## LaGaO3 (space group Imma)
r2SCAN results
conduction-band effective mass: 0.45 m_0

## C6H4Br2O2Se (space group #7), pressure: 1 GPa
MS-B86bl results
conduction-band effective mass: 1.14 m_0

## Al2SeSCl2 (space group #6)
rev-vdW-DF2 results
conduction-band effective mass: 0.31 m_0

## Li2TcBr6 (space group R-3)
r2SCAN+rVV10 results
conduction-band effective mass: 5.60 m_0